DFT results

InCr(BF4)F2 in No. 1 by r²SCAN+U => net magnetic moment 0.44 μB/atom
corundum-type V2O3 by GGA-PBEsol => net magnetic moment 0.44 μB/atom
AlBS3 in No. 12 by r²SCAN => net magnetic moment 0.00 μB/atom
L12 VPt3, (311) slab, film 4.7 angstroms in thickness by HSE => net magnetic moment 0.46 μB/atom
Tb2Co2GeC in No. 71 by r²SCAN (remark: 4f moments left out) => net magnetic moment 0.00 μB/atom
Lu2MoO5 in No. 2 by r²SCAN => net magnetic moment 0.02 μB/atom
UO3 in No. 221 by HSE => net magnetic moment 0.00 μB/atom
Cs3Ca2PuO6 in No. 12 by r²SCAN => net magnetic moment 0.25 μB/atom
Ti3PtO in No. 140 by r²SCAN => net magnetic moment 0.21 μB/atom
Pb3TiO5 in P21 by HSE => net magnetic moment 0.00 μB/atom
VPdAsO in No. 129 by r²SCAN => net magnetic moment 0.00 μB/atom
V2FeB2 in P4/mbm by r²SCAN => net magnetic moment 0.00 μB/atom
Ba3MgSi8 in No. 155 by r²SCAN => net magnetic moment 0.00 μB/atom
PbMn2Cl6 in No. 162 by r²SCAN+SOC => net magnetic moment 1.11 μB/atom
IrB6O12 in No. 148 by r²SCAN+rVV10 => net magnetic moment 0.00 μB/atom
Mn3AuN in P-4m2, -3% biaxial strain in the (110) plane by r²SCAN => net magnetic moment 0.00 μB/atom